First-principles data

cubic nickelous oxide, temperature: 300 by Boltzmann equation in the hybrid HSE06 -> average fractional linewidth Γ/ω at T = 300 K from the HSE06 phonon BTE 1.50 %, relative weight of the Wigner coherence term in κ_lat at 300 K (BTE with the HSE06 hybrid functional) 0.00 %